GeIrTe [P2$_1$/c] by r2SCAN with spin–orbit coupling (remark: The undoped crystal's own electrons and holes change the coefficient by 10 μV/K or more up to 10¹⁸ per cm³ at 900 K, and the second set's often at heavier doping and lower temperature too. Those values hang on the gap, and on giving electrons and holes the same relaxation time. r2SCAN usually makes a gap too narrow. HSE06 gives these bands a gap of 1.32 eV) => undoped Seebeck coefficient with scattering by density of states (600 K) -86 μV/K, undoped Seebeck coefficient with scattering by density of states (900 K) 42 μV/K